Within DFT (r2SCAN), Mg3Pd12Au (P4/mmm, No. 123) is found to have an electrons per atom (filled shells, Pd 4d) of 9.4, a band centre from the Fermi level (filled shells, Pd 4d) of -2.50 eV, an electrons per atom (filled shells, Au 5d) of 9.7 and a band centre from the Fermi level (filled shells, Au 5d) of -4.15 eV.

K2ZrSe2S (C2/c, No. 15) was studied in r²SCAN+rVV10, where its electrons per atom (filled shells, K 3p) equals 6.0, its band centre from the valence band top (filled shells, K 3p) equals -13.32 eV, its electrons per atom (filled shells, Zr 4d) equals 2.7, its electrons per atom (filled shells, Se 4p) equals 4.9, its band centre from the valence band top (filled shells, Se 4p) equals -1.73 eV and its electrons per atom (filled shells, S 3p) equals 4.9.

Within DFT (r2SCAN), YRuRh2B (P4/mmm, No. 123) is found to have an electrons per atom (filled shells, B 2p) of 2.4 and a band centre from the Fermi level (filled shells, B 2p) of -4.19 eV.

Within DFT (r2SCAN), CaLa2PtO6 (P21/c, No. 14) is found to have an electrons per atom (filled shells, O 2p) of 4.9 and a band centre from the valence band top (filled shells, O 2p) of -2.77 eV.

Within DFT (r2SCAN), Ti3TaSn2 (Cmmm, No. 65) is found to have an electrons per atom (filled shells, Ti 3d) of 3.0, a band centre from the Fermi level (filled shells, Ti 3d) of -1.54 eV, an electrons per atom (filled shells, Ta 5d) of 4.2, a band centre from the Fermi level (filled shells, Ta 5d) of -1.59 eV, an electrons per atom (filled shells, Sn 5s) of 1.3 and a band centre from the Fermi level (filled shells, Sn 5s) of -8.32 eV.

CaMn4S8 (R-3m, No. 166) was studied in DFT (r2SCAN), where its electrons per atom (filled shells, Mn 3d) equals 5.2, its band centre from the Fermi level (filled shells, Mn 3d) equals -3.68 eV, its electrons per atom (filled shells, S 3p) equals 4.7 and its band centre from the Fermi level (filled shells, S 3p) equals -3.38 eV.

Within DFT (r2SCAN), FeNi14Rh (Amm2, No. 38) is found to have an electrons per atom (filled shells, Fe 3d) of 6.6, a band centre from the Fermi level (filled shells, Fe 3d) of -3.61 eV, an electrons per atom (filled shells, Ni 3d) of 8.8, a band centre from the Fermi level (filled shells, Ni 3d) of -2.34 eV, an electrons per atom (filled shells, Rh 4d) of 8.4 and a band centre from the Fermi level (filled shells, Rh 4d) of -3.35 eV.

Within r²SCAN+rVV10, Cs3PaPu3Se8 (R-3m, No. 166) is found to have an electrons per atom (filled shells, Pu 5f) of 5.3, a band centre from the valence band top (filled shells, Pu 5f) of -1.15 eV, an electrons per atom (filled shells, Se 4p) of 4.6 and a band centre from the valence band top (filled shells, Se 4p) of -2.95 eV.

YAg2Zn10 (Fmmm, No. 69) was studied in DFT (r2SCAN), where its electrons per atom (filled shells, Y 4d) equals 2.9, its band centre from the Fermi level (filled shells, Y 4d) equals -1.96 eV, its electrons per atom (filled shells, Ag 4d) equals 9.8, its band centre from the Fermi level (filled shells, Ag 4d) equals -5.48 eV, its electrons per atom (filled shells, Zn 3d) equals 10 and its band centre from the Fermi level (filled shells, Zn 3d) equals -7.60 eV.

K2EuWO4(PO4) (Ibca, No. 73) was studied in DFT (r2SCAN), where its electrons per atom (filled shells, K 3p) equals 6.0, its band centre from the valence band top (filled shells, K 3p) equals -11.42 eV, its electrons per atom (filled shells, Eu 5d) equals 1.1, its band centre from the valence band top (filled shells, Eu 5d) equals -3.33 eV, its electrons per atom (filled shells, Eu 4f) equals 6.2 and its band centre from the valence band top (filled shells, Eu 4f) equals -0.81 eV.

Within DFT (r2SCAN), HfTcCoSn (F-43m) is found to have an electrons per atom (filled shells, Hf 5d) of 3.1, a band centre from the Fermi level (filled shells, Hf 5d) of -2.91 eV, an electrons per atom (filled shells, Tc 4d) of 6.5, a band centre from the Fermi level (filled shells, Tc 4d) of -2.17 eV, an electrons per atom (filled shells, Co 3d) of 7.9 and a band centre from the Fermi level (filled shells, Co 3d) of -2.17 eV.

Within DFT (r2SCAN), ScVCo (Imma, No. 74) is found to have an electrons per atom (filled shells, Sc 3d) of 1.9, a band centre from the Fermi level (filled shells, Sc 3d) of -1.64 eV, an electrons per atom (filled shells, V 3d) of 4.0, a band centre from the Fermi level (filled shells, V 3d) of -1.69 eV, an electrons per atom (filled shells, Co 3d) of 7.9 and a band centre from the Fermi level (filled shells, Co 3d) of -1.98 eV.

Within DFT (r2SCAN), Y4CoAl (F-43m, No. 216) is found to have an electrons per atom (filled shells, Y 4d) of 2.1, a band centre from the Fermi level (filled shells, Y 4d) of -1.37 eV, an electrons per atom (filled shells, Co 3d) of 8.0, a band centre from the Fermi level (filled shells, Co 3d) of -1.49 eV, an electrons per atom (filled shells, Al 3p) of 2.4 and a band centre from the Fermi level (filled shells, Al 3p) of -2.13 eV.

Within DFT (r2SCAN), Ba3CuIn2 (C2/c) is found to have an electrons per atom (filled shells, In 5p) of 3.1 and a band centre from the Fermi level (filled shells, In 5p) of -1.33 eV.

Within r²SCAN+rVV10, Cs2K2CdAs2 (R-3m, No. 166) is found to have an electrons per atom (filled shells, Cs 5p) of 6.0, a band centre from the valence band top (filled shells, Cs 5p) of -9.37 eV, an electrons per atom (filled shells, K 3p) of 6.0, a band centre from the valence band top (filled shells, K 3p) of -14.77 eV, an electrons per atom (filled shells, Cd 4d) of 9.9 and a band centre from the valence band top (filled shells, Cd 4d) of -8.49 eV.

Within DFT (r2SCAN), Pd15InSn4 (P4/mmm, No. 123) is found to have an electrons per atom (filled shells, Pd 4d) of 9.4, a band centre from the Fermi level (filled shells, Pd 4d) of -2.59 eV, an electrons per atom (filled shells, In 5s) of 1.1, a band centre from the Fermi level (filled shells, In 5s) of -5.81 eV, an electrons per atom (filled shells, In 5p) of 1.9 and a band centre from the Fermi level (filled shells, In 5p) of -3.56 eV.